First-principles data

When the (001) Cu4 K2 Se9 Y4 surface in C2/m (Se termination above Y, from the bulk band edges) is calculated with hybrid DFT (HSE06), the surface ionization potential (IP) is 5.5 eV. When free carriers (electrons) in Al2 Ge1 Te1 in I-42d is calculated with HSE06 with spin–orbit coupling, the thermoelectric power (TEP) at 900 K with doping of 1e+18 per cubic centimetre is -635 μV/K, the thermoelectric power (TEP) at 900 K with doping of 1e+19 per cubic centimetre is -438 μV/K, the thermoelectric power (TEP) at 900 K with doping of 1e+20 per cubic centimetre is -247 μV/K and the thermoelectric power (TEP) at 900 K with doping of 1e+21 per cubic centimetre is -105 μV/K. When Te substituting for Se (3-fold site) in SrMo6Se8 in R-3 (1 in 16) is calculated with HSE12s, the mean density of states in a window of roughly ±0.4 eV centred on E_F is 0.305 states/eV per atom. We ran DFT (r2SCAN) on CaPtZn2Ge in Imm2 and found that its EFG V_zz (Ca) is 0.23 ×10²¹ V/m², its electric field gradient asymmetry η at the calcium nucleus is 0.70, its Ca quadrupolar coupling magnitude is 0.228 MHz, its highest pure quadrupole resonance frequency of calcium is 0.046 MHz and its EFG V_zz (Ge) is 2.76 ×10²¹ V/m². When Pt1 S8 Sn3 in R-3m (T = 300 K) is calculated with r2SCAN+rVV10, the κ_L along a in a single 100 nm grain is 10 W m⁻¹ K⁻¹, the κ_L along b in a single 100 nm grain is 10 W m⁻¹ K⁻¹ and the grain-interior phonon thermal conductivity parallel to c at 100 nm grain size is 0.90 W m⁻¹ K⁻¹. When Eu1 O6 V2 in C2/m is calculated with DFT (r2SCAN), the incompressibility is 34 GPa. When Be6 Cd23 Se30 Sr1 in P1 is calculated with HSEsol, the net magnetization is 0.0 Bohr magnetons per atom. When Li3 Lu3 O12 Te2 in Ia-3d is calculated with DFT (r2SCAN), the ρ is 7.37 g/cm³, the decomposition energy (negative if stable) is -21 meV per atom and the atomisation energy per atom is 5.35 eV per atom. When Mo1 Nb1 in Pm-3m is calculated with DFT (LDA), the incompressibility is 243 GPa. We ran r2SCAN+rVV10 on the Ir(111) (Fm-3m)/Na2S(111) (Fm-3m) interface and found that its shortest interatomic distance across the interface is 3.09 Å and its interface dipole potential is 2.22 eV. When Ca1 In4 Rh1 in Cmcm is calculated with DFT (r2SCAN), the hyperbolic bandwidth is 0.00 eV and the mean interband ε″ (800–2500 nm) is 44. When orthorhombic VO(SO4)·5H2O is calculated with r2SCAN+U+rVV10, the VB1–VB2 splitting in the spin channel of the VBM is 0.00 eV and the energy separation between the spin-up and spin-down valence-band maxima is 1.13 eV. We ran r2SCAN shifted to the HSE06 gap on Cu7 S4 Tl1 in P4/n and found that its refractive index in the long-wavelength limit is 3.11, its optical dielectric constant is 9.65, its optical constant n at 589 nm is 3.86, its zero-frequency electronic birefringence Δn(0) is 0.050, its Δn at 589 nm is 0.328 and its direct absorption edge (α = 1 μm⁻¹) is 2.01 eV. We ran r2SCAN+U on Cr1 Li1 O7 V2 in C2 and found that its energy above the ground-state hull is 0.0 meV per atom and its ρ is 3.51 g/cm³. We ran DFT (r2SCAN) on the (103) Al4 Ta2 Zr1 surface in I4/mmm and found that its surface energy γ is 2.3 J/m2. When C15H10N4O2 in P-1 is calculated with r2SCAN+rVV10, the average Bader volume of C is 9.7 Å3, the average Bader volume of H is 6.0 Å3, the average Bader volume of O is 14.7 Å3 and the average Bader volume of N is 13.0 Å3.